formula	symmetry	functional	root-mean-square displacement of Mn along one axis at 298 K [Å]	root-mean-square displacement of Co along one axis at 298 K [Å]	root-mean-square displacement of Al along one axis at 298 K [Å]
Mn3Co4Al	I4/mmm	DFT-r2SCAN	0.058	0.059	0.064